Computed values

tetragonal Y₂BiO₂(103) surface in I4/mmm; r²SCAN (remark: on (103), next to O and Y); r2SCAN E_act for surface dissociation of H₂ (gas-phase initial state): 0.72 eV; r2SCAN activation energy for dissociation of adsorbed H₂: 0.83 eV; ETS for H₂ dissociation in r2SCAN: 0.72 eV; r2SCAN dissociative adsorption energy of H₂ (adjacent fragments): 0.37 eV
CaTiO₃(001) [Pnma]/ZnAs(010) [Pbca] interface; r2SCAN+rVV10; interface separation energy: 0.71 J/m2; shortest distance across the interface: 1.97 Å; interfacial dipole: -0.91 eV
orthorhombic TaW₃Mo₈(001) surface in Immm, 4.7 Å film; MS-B86bl (remark: doubtful: it includes the strain energy of another functional's geometry); surface energy σ: 3.72 J/m2
a-TiO₂, Au interstitial, mean over sites; HSE06 (remark: this method failed its lab check; a learned potential made the glass; only 1 of 6 sites gave a value); Hubbard correlation energy U_eff of the center with charge +1: 2.34 eV; Hubbard correlation energy U_eff of the center with charge 0: -0.53 eV
CoAl(110) on Sr-ended SrZrO3(101) (orthorhombic perovskite structure); r2SCAN+rVV10 (remark: this method failed a lab check: a work of adhesion's change between two substrates); work of interfacial separation per unit area: 1.39 J/m2; work of adhesion (capped at twice the metal surface energy): 1.39 J/m2; contact angle: 119 deg
diamond-cubic Ge, vanadium interstitial migration, charge state +1, unpaired electrons: 4; RPA+ on HSE06's orbitals (remark: The program warned of gap_may_close); 3D migration barrier: 0.64 eV
Ti6GaC3 in P21/m; r²SCAN; product of resistivity and electron mean free path along the least favourable axis: 50.3 ×10⁻¹⁶ Ω m²; charge-current spin polarization Pj: 15 %
triclinic C₂₂H₁₅NOS in P1̄; r2SCAN+rVV10; effective mass of holes at 8° to the b-axis: 8.2 m0; hole effective mass at 10° from the normal to the bc plane: 20 m0
Zr2Fe3Cu in P63/mmc; r²SCAN; imaginary part of the dielectric constant due to interband transitions at 0.5 eV: 80; imaginary part of the dielectric constant due to interband transitions at 0.75 eV: 59; imaginary part of the dielectric constant due to interband transitions at 1 eV: 61; imaginary part of the dielectric constant due to interband transitions at 1.25 eV: 49; imaginary part of the dielectric constant due to interband transitions at 1.5 eV: 39; imaginary part of the dielectric constant due to interband transitions at 2 eV: 25
monoclinic C₁₀H₈Br₂HgN₂S₂ in C2/c; r2SCAN+rVV10; nitrogen electric field gradient (Vzz): -6.76 ×10²¹ V/m²; abs(CQ) for N: 3.34 MHz; position of the highest-frequency peak in the nitrogen NQR spectrum: 2.64 MHz; sulfur electric field gradient (Vzz): -24.8 ×10²¹ V/m²; ηQ(S): 0.79
trigonal Cr₂N in P3̄1m, neutral Cr monovacancy, Cr-rich; r²SCAN; formation energy before geometry optimization: 1.26 eV; net magnetic moment change Δμ: 3.1 μB
monoclinic Ga₂Al₆P₆BiSb in Cm, at 1.5 GPa; rSCAN (remark: doubtful: the average over energy may be far from the value at the Fermi level itself, and can even change the other way); DOS within ~0.4 eV of EF: 0.082 states/eV per atom
tetragonal Rh₄Pt₅Cu in P4/mmm; r²SCAN; Cu magnetic moment: 0.06 μB
trigonal TaHfS₃Se in P3m1; r2SCAN+rVV10+SOC; calculated Eg: 0.00 eV
rhombohedral SrNiCu₂ in R3m; PBEsol; lowest optical-branch frequency at the BZ center (negative for an imaginary mode): 65.37 cm-1; phonon-limited basal-plane resistivity at 300 K: 4.742 μΩ cm; phonon contribution to the c-axis resistivity at 300 K: 15.64 μΩ cm; electron-phonon coupling constant λ: 0.135; electron mean free path at 300 K: 21.94 nm
NbN(100) [Fm3̄m] on a Si₃Ge(112) [P4̄m2] [diamond structure (110)] substrate; r2SCAN+rVV10 with HSE06 band edges (remark: this method failed a lab check: a barrier's change between two metals on one substrate); barrier height ΦBn: 0.82 eV; barrier height ΦBp: 0.00 eV